First-principles data

## ZrTe2I2 in C2/m, No. 12
r2SCAN+rVV10 results
total magnetization: 0.00 μB per formula unit

## Cs6PdAu4H18 in I-42m
r2SCAN+rVV10 results
magnetic moment: 0.00 μB/formula unit

## Zr2InN in P63/mmc, No. 194
r2SCAN results
total magnetization: 0.00 μB per formula unit

## CoTe7Se8O32 in P1, No. 1
HSEsol results
remark: the magnetic order is undecided
net magnetic moment: 5.00 μB/formula unit

## CoNi3 in I4/mmm, No. 139
r2SCAN results
magnetic moment per formula unit: 3.97 μB

## Y2RuGe in Fm-3m, No. 225
r2SCAN results
net magnetic moment: 0.00 μB/formula unit

## NaZnBi in P4/nmm, No. 129
r2SCAN results
total magnetization: 0.00 μB per formula unit

## TiAu2 in I4/mmm, No. 139
LDA results
magnetic moment per formula unit: 0.00 μB

## CoTa2 in Fm-3m, No. 225
RPBE results
remark: another spin order may be lower
total magnetic moment: 0.81 μB/formula unit

## MgMn3SeSTe2 in Cm, No. 8
PBEsol results
remark: another spin order may be lower
magnetic moment: 14.93 μB per formula unit

## VSn4Se10 in P-3m1
r2SCAN+D3(BJ) results
remark: another spin order may be lower
total magnetic moment: 1.04 μB per formula unit

## V2RuAg in P4/mmm, No. 123
r2SCAN results
magnetic moment per formula unit: 0.00 μB